Simulation summary

1. BiTiSbO₆ in No. 163: r²SCAN rms displacement of O along c at 298 K 0.089 Å, rms thermal displacement of O atoms normal to the c axis at 298 K 0.083 Å
2. β-MoB₂ in No. 166: r²SCAN rms displacement of Mo along c at 298 K 0.042 Å, rms thermal displacement of Mo atoms normal to the c axis at 298 K 0.044 Å, rms displacement of B along c at 298 K 0.061 Å, rms thermal displacement of B atoms normal to the c axis at 298 K 0.058 Å
3. Hg₂GeO₄ in No. 70: r2SCAN+rVV10 rms displacement u_rms of O along [100] at T = 298 K 0.130 Å, rms displacement of O along the b axis at 298 K 0.121 Å, rms displacement of O along c at 298 K 0.101 Å
4. Zn2SiS4 in I-42m: r²SCAN rms displacement of Zn along c at 298 K 0.112 Å, rms thermal displacement of Zn atoms normal to the c axis at 298 K 0.103 Å, rms displacement of Si along c at 298 K 0.085 Å, rms thermal displacement of Si atoms normal to the c axis at 298 K 0.091 Å, rms displacement of S along c at 298 K 0.102 Å, rms thermal displacement of S atoms normal to the c axis at 298 K 0.095 Å